LiGdO2 (space group Pnma, No. 62) was studied in r2SCAN meta-GGA, where its largest atom-resolved magnetic moment equals 6.83 Bohr magnetons, its magnetization equals 0.00 T and its energy of the lowest non-ferromagnetic order relative to the ferromagnetic state equals -3 meV per magnetic atom.